GaB3N4 (Cm) / r2SCAN / volume: 7.2 Å^3/atom
NNbTa (#129) / optPBE-vdW / volume: 13.3 Å^3/atom
NbRu3 (I4/mmm) / r2SCAN / volume: 14.6 Å^3/atom
AgMg₅ (#140) / PBEsol / volume: 22.2 Å^3/atom
NaAgFeF6 (P42nm) / r2SCAN+U / volume: 13.3 Å^3/atom
RhSi₂U (#62) / r2SCAN / volume: 17.4 Å^3/atom
CoGeTi (#189) / rVV10 / volume: 14.1 Å^3/atom
AlRuTi₂ (#123) / r2SCAN / volume: 15.1 Å^3/atom